ordered In$_{0.125}$Ga$_{0.875}$Sb [F-43m], point defect B$_{\mathrm{i}}$ by r2SCAN+rVV10 -> B binding energy (one added atom) -3.67 eV, V(host + one B atom) − V(host) 31.0 Å3